InGa2AsSb2 [No. 156], -2.4% equibiaxial strain in (0001) | SevenNet-0 (machine-learned potential) | cell volume per atom 29.1 Å^3/atom
WTa2Co [No. 166] | MVS | N(E) within ~0.2 eV of EF 0.983 states/eV per atom | average electron speed at the Fermi level 2.991 10⁵ m/s
GaP0.375Sb0.625/CdS0.75Se0.25 heterostructure, coherently strained to (110)-oriented InP | HSE06 + spin-orbit coupling (remark: this method failed a lab check: barrier for electrons) | conduction-band edge of CdS0.75Se0.25 above that of GaP0.375Sb0.625 -0.673 eV
HZO(10-1) surface [No. 4], top layer 2 O, then O | r²SCAN | surface energy 1.72 J/m2
BaGeV2O8 [No. 147] | r²SCAN | VB1–VB2 splitting 0.00 eV
AlB3P3As [No. 6] | r²SCAN | cell volume per atom 14.3 Å^3/atom
NbFe3B2 [No. 65] | r²SCAN | reflectance at a wavelength of 450 nm 49 % | reflectance at a wavelength of 550 nm 55 % | reflectance at a wavelength of 633 nm 55 % | reflectance at a wavelength of 650 nm 55 %
TaNbMo2B4 [Amm2] | r²SCAN | interband imaginary permittivity ε″ at 3 eV 15 | interband imaginary permittivity ε″ at 5 eV 16
Ta3C2 [No. 166] | r²SCAN | mean Ta Bader volume 13.7 Å^3 | mean C Bader volume 11.2 Å^3
BaAuSb(0001) surface [No. 194], top layer a half layer of Ba, then AuSb | r²SCAN+rVV10 | surface energy 0.93 J/m2
Ti2Co4Al3 [No. 164] | N12 | N(E) within ~0.4 eV of EF 0.740 states/eV per atom | spin polarization near EF 9.55 % | max. atomic spin moment ms 0.429 μB
CaTaN2 [No. 166] | r²SCAN | cell volume per atom 12.1 Å^3/atom
Ag2Al [C2/c] | SOGGA11 | N(E) within ~0.2 eV of EF 0.321 states/eV per atom
YMoN3 [No. 15], absolute temperature 300 K | r²SCAN | phonon thermal conductivity (κph) 6.0 W m⁻¹ K⁻¹ | lattice contribution to thermal conductivity in the isotopically pure limit 6.0 W m⁻¹ K⁻¹ | lattice contribution to the thermal conductivity with 100 nm grains 4.3 W m⁻¹ K⁻¹ | phononic thermal diffusivity 2.9 mm²/s | volumetric heat capacity at constant volume 2.05 MJ/(m³ K) | heat-capacity-weighted phonon–phonon linewidth in per cent of frequency 1.9
Ti3PdPtIn3 [No. 174] | r²SCAN | magnitude of the Pd quadrupole coupling constant 13.4 MHz | highest pure quadrupole resonance frequency of palladium 4.00 MHz | zz component of the In electric-field-gradient tensor in its principal axis system -10.0 ×10²¹ V/m² | EFG asymmetry parameter η at the In site 0.03 | magnitude of the In quadrupole coupling constant 187 MHz | highest pure quadrupole resonance frequency of indium 31.2 MHz
Fe13Co3 [Amm2] | r²SCAN | NN Fe–Co separation 2.43 Å
Pt2FePd [No. 44], fixed Pt2FeCo cell | HSEsol | calculated band gap 0.00 eV
CsK3AuCl3 [No. 221], -3% equibiaxial strain in (111) | mBJ | calculated minimum vertical band gap 4.498 eV
Ca2Pt3Ge4 [Cmce] | r²SCAN | resistivity–mean free path product along the worst axis 25.6 ×10⁻¹⁶ Ω m²
cubic barium stannate (110) with a cubic cesium chloride (110) overlayer | r²SCAN+rVV10 with HSE06 band edges | valence-band edge of CsCl above that of BaSnO3 -0.657 eV | conduction-band edge of CsCl above that of BaSnO3 3.35 eV
Zn4GaSn [No. 216] | r²SCAN | mean Zn Bader volume 15.3 Å^3 | mean Ga Bader volume 19.5 Å^3 | mean Sn Bader volume 23.6 Å^3
Sc3IrPd2Sn3 [No. 189] | r²SCAN | resistivity–mean free path product along the worst axis 89.2 ×10⁻¹⁶ Ω m²
Nb12IrAu3 [No. 47] | r²SCAN | interband imaginary permittivity ε″ at 3 eV 17 | interband imaginary permittivity ε″ at 5 eV 9.5
InGeSe3 [No. 162] | r²SCAN+rVV10 | shear modulus G 18 GPa | Young's modulus 45 GPa